r²SCAN+rVV10 gives lithium magnesium indium telluride (LiMg2InTe4) (No. 121) a conventional cell volume (Z = 2) of 529.4 Å³.
revPBE+D3 predicts that Magnéli phase tetravanadium heptoxide has a unit-cell volume (Z = 2) of 219.3 Å³.
DFT (r2SCAN) gives Mo3Re2C (P4132) a cell volume (Z = 4) of 328.6 Å³.
DFT (PBEsol) gives magnesium nickel hydride (MgNiH3) (No. 221) a volume of the conventional unit cell of 36.29 Å³, a number of formula units Z of 1 and a volume per atom of 7.259 Å³.
DFT (r2SCAN) gives SrCuSb (P63/mmc) a volume of the unit cell (Z = 2) of 156.6 Å³.
DFT (r2SCAN) gives tantalum vanadium boride (TaVB4) (No. 191) a volume of the unit cell of 50.70 Å³ and a number of formula units Z of 1.
DFT (r2SCAN) predicts that YNbGe (I4/mmm) has a unit-cell volume of 253.3 Å³ and a number of formula units Z of 4.
DFT (PBEsol) predicts that intermetallic Mg3InHf4Co6 (No. 6) has a cell volume (Z = 1) of 221.7 Å³ and a volume per atom of 15.83 Å³.
MACE-MPA-0 (machine-learned potential) predicts that Cd3Zn3O2Te4 (No. 8) has a unit cell volume of 637.3 Å³ and a number of atoms in the cell of 24.
DFT (r2SCAN) gives SrTi2Nb2O6 (P4/mmm) a cell volume V (Z = 1) of 134.3 Å³ and a volume per atom of 12.21 Å³.
AM05 gives In2CO (No. 166) a volume of the conventional unit cell (hexagonal axes, 24 atoms) of 352.7 Å³ and a volume per atom of 14.70 Å³.
DFT (r2SCAN) predicts that yttrium indium tin carbide (Y4InSnC2) (No. 187) has a unit cell volume (Z = 1) of 182.2 Å³ and a volume per atom of 22.78 Å³.